First-principles data

According to r²SCAN, Zr3PdS (space group Cmcm) has a resistivity–mean free path product along the worst axis of 25.9 ×10⁻¹⁶ Ω m².
According to r²SCAN, Ca2Pd4GaAs3 (space group P-4m2) has a resistivity–mean free path product along the worst axis of 20.0 ×10⁻¹⁶ Ω m².
At the r²SCAN level, MgRu2Ga2 (space group P4/mbm) shows a resistivity–mean free path product along the worst axis of 28.3 ×10⁻¹⁶ Ω m².
At the r²SCAN level, HfCoGe (space group Pnma) shows a resistivity–mean free path product along the worst axis of 40.9 ×10⁻¹⁶ Ω m² and a spin polarization of the current of 47 %.
At the r²SCAN level, Mg2Zn2In3 (space group Cmmm) shows a resistivity–mean free path product along the worst axis of 12.5 ×10⁻¹⁶ Ω m².
At the r²SCAN level, CaPd2Ag10 (space group Fmmm) shows a resistivity–mean free path product along the worst axis of 14.9 ×10⁻¹⁶ Ω m².
According to r²SCAN, TiGe (space group Cmcm) has a resistivity–mean free path product along the worst axis of 24.4 ×10⁻¹⁶ Ω m².
At the r²SCAN level, Mg6Pd5Zn (space group Immm) shows a resistivity–mean free path product along the worst axis of 12.6 ×10⁻¹⁶ Ω m².
At the r²SCAN level, ScAu2Al (space group P63/mmc) shows a resistivity–mean free path product along the worst axis of 18.8 ×10⁻¹⁶ Ω m².
According to r²SCAN, BaNi6B4 (space group P-3m1) has a resistivity–mean free path product along the worst axis of 16.3 ×10⁻¹⁶ Ω m².
At the r²SCAN level, La3Ga2Sn2 (space group Immm) shows a resistivity–mean free path product along the worst axis of 119 ×10⁻¹⁶ Ω m².
According to r²SCAN, Nd2Zn6Ge3 (space group P-62m) has a resistivity–mean free path product along the worst axis of 80.8 ×10⁻¹⁶ Ω m².
According to r²SCAN, Pd20Te7 (space group R-3) has a resistivity–mean free path product along the worst axis of 31.7 ×10⁻¹⁶ Ω m².
According to r²SCAN, Ca2CoRh2Ir2B4 (space group Fmmm) has a resistivity–mean free path product along the worst axis of 33.5 ×10⁻¹⁶ Ω m².
According to r²SCAN, La2MgPt3Sn4 (space group P-4m2) has a resistivity–mean free path product along the worst axis of 31.7 ×10⁻¹⁶ Ω m².
At the r²SCAN level, Al2C (space group P-3m1) shows a resistivity–mean free path product along the worst axis of 26.5 ×10⁻¹⁶ Ω m².
According to r²SCAN, Ta5Fe4P4 (space group I4/m) has a resistivity–mean free path product along the worst axis of 32.7 ×10⁻¹⁶ Ω m².
According to r²SCAN, Y2IrPdSi4 (space group Amm2) has a resistivity–mean free path product along the worst axis of 45.0 ×10⁻¹⁶ Ω m².
At the r²SCAN level, TiPd5Au4 (space group C2/m) shows a resistivity–mean free path product along the worst axis of 22.4 ×10⁻¹⁶ Ω m².
At the r²SCAN level, TaFeSi (space group P-62m) shows a resistivity–mean free path product along the worst axis of 51.1 ×10⁻¹⁶ Ω m².
At the r²SCAN level, La3IrPt2 (space group C2/m) shows a resistivity–mean free path product along the worst axis of 24.1 ×10⁻¹⁶ Ω m².
According to r²SCAN, YZn3Ga2 (space group Immm) has a resistivity–mean free path product along the worst axis of 34.6 ×10⁻¹⁶ Ω m².
According to r²SCAN, SrLa5In6 (space group Immm) has a resistivity–mean free path product along the worst axis of 28.6 ×10⁻¹⁶ Ω m².
At the r²SCAN level, ZrZnGe (space group I4/mmm) shows a resistivity–mean free path product along the worst axis of 27.6 ×10⁻¹⁶ Ω m².